When Ru₂Ca₃O₇ (space group No. 36) is calculated with r2SCAN+DMFT at 600 K, the relative resistivity variation (assumed scattering rate 1/τ → 0.1/τ) is 13 % and the paramagnetic DMFT electronic thermal conductivity at 600 K is 1.9 W/m-K.
We ran r2SCAN+DMFT at 1100 K with a fixed double counting on AlVCo₂ (space group No. 225) (double counting: fixed, bands: r2scan, kelvin: 1100) and found that its relative resistivity variation (assumed scattering rate 1/τ → 0.1/τ) is 40 % and its paramagnetic DMFT electronic thermal conductivity at 1100 K is 13.5 W/m-K.
When RuMnAs (space group No. 189) is calculated with r2SCAN+DMFT at 600 K with a fixed double counting, the relative resistivity variation (assumed scattering rate 1/τ → 0.1/τ) is 1 %, the paramagnetic PF (DMFT, 600 K) is 0.1 μW/(cm K²) and the paramagnetic DMFT electronic thermal conductivity at 600 K is 6.1 W/m-K.